(Bi$_{0.25}$Sb$_{0.75}$)$_{2}$S$_{3}$ in Pnma, no. 62, configurationally random alloy
functional: HSE06
gaps to the conduction edge at other points (near k = (0, 0.26, 0)): 2.10 eV
gaps to the conduction edge at other points (near k = (0.33, 0, 0)): 2.22 eV

Sc$_{0.25}$In$_{0.75}$NbO$_{4}$ in P2/c, no. 13, configurationally random alloy
functional: HSE06
gaps to the conduction edge at other points (near k = (0.44, 0, 0.47)): 5.28 eV
gaps to the conduction edge at other points (near k = (0.49, 0.5, 0.25)): 5.39 eV

GaPAs (As content 74.5%) in F$\bar{4}$3m, no. 216, configurationally random alloy
functional: HSE06
gaps to the conduction edge at other points (L): 1.90 eV
gaps to the conduction edge at other points (near k = (0.85, 0, 0)): 2.03 eV

Ge(Se$_{0.896}$S$_{0.104}$)$_{2}$ in Fdd2, no. 43, configurationally random alloy
functional: HSE06
gaps to the conduction edge at other points (near k = (0, 0, 0.29)): 2.58 eV
gaps to the conduction edge at other points (zone-boundary point k = (0, 1, 0)): 2.70 eV

Bi$_{2}$S$_{2.688}$Se$_{0.312}$ in Pnma, no. 62, configurationally random alloy
functional: HSE06
gaps to the conduction edge at other points (near k = (0, 0.26, 0)): 2.07 eV
gaps to the conduction edge at other points (near k = (0, 0.14, 0)): 2.10 eV
gaps to the conduction edge at other points (near k = (0.31, 0.31, 0)): 2.11 eV

CuAl0.25Ga0.75Te2 in I-42d, random alloy
functional: HSE06
gaps to the conduction edge at other points (zone-boundary point k = (0.5, 0.5, 0)): 1.67 eV
gaps to the conduction edge at other points (near k = (0.06, 0, 1)): 1.83 eV